Simulation summary

When trigonal BaAlGeH [P3m1, no. 156] (temperature: 300, bands: hse06, carriers: holes, doping: 19) is calculated with AMSET without the carriers' screening of phonons (r2SCAN's bands fitted to HSE06's, with spin-orbit coupling), the AMSET-calculated hole mobility μ_h at 300 K is 81 cm²/(V s), the hole mobility μ_h at 300 K along the second-highest-mobility axis (AMSET) is 103 cm²/(V s), the ratio of POP to total scattering rate for holes in the pristine crystal at T = 300 K is 89 %, the intrinsic hole–polar-phonon scattering rate at 300 K is 30.9 per ps, the μ_p from AMSET at 300 K and 10¹⁹ holes/cm³ is 58 cm²/(V s) and the σ (p = 10¹⁹ cm⁻³, 300 K, AMSET) is 92 S/cm. We ran r²SCAN on tetragonal CaYON [P4/mmm, no. 123] and found that its crystallographic density D_x is 4.63 g/cm3, its energy relative to competing phases is 51 meV/atom and its cohesive energy is 6.00 eV atom⁻¹. We ran GGA-PBEsol on WMoGe [P3m1] and found that its calculated band gap is 0.00 eV. We ran PET-MAD-S 1.6+D3(BJ) (machine-learned potential) on a 2D form of rhombohedral ordered In0.5Ga0.5Se [R3m, no. 160] (1 layer) and found that its cleaving energy is 0.30 J m-2. When LaOCl [P4/nmm] (at 4.5 GPa) is calculated with GGA-PBEsol, the calculated band gap is 3.77 eV. When orthorhombic Na2TiO3 [Imm2, no. 44] is calculated with HSE, the static relative permittivity is 11.9. When tetragonal LiAgIn2Se4 [I-4, no. 82] is calculated with HSE, the calculated direct band gap is 1.81 eV. When a crystal of Cu2O grown at anion share 1 and a temperature of 900 °C, with nitrogen doping of 10^18.5 per cm³ is calculated with VASP (PBEsol with hybrid band edges), the acceptor depth is 0.512 eV. When trigonal SrGaGeH [P3m1, no. 156] is calculated with GGA-PBEsol, the volume is 18.6 Å^3/atom. We ran GGA-PBE on rhombohedral V3P3N8 [R-3m, no. 166] (no spin) and found that its shear modulus μ is 213 GPa and its modulus of elasticity is 510 GPa. When rhombohedral PbMnI4 [R-3m, no. 166] (-0.5% biaxial strain in the (0001) plane) is calculated with DFT-LDA, the maximum local spin moment is 4.762 μB. When monoclinic KCrWF7 [Cm, no. 8] is calculated with r2SCAN+U, the volume is 13.8 Å^3/atom.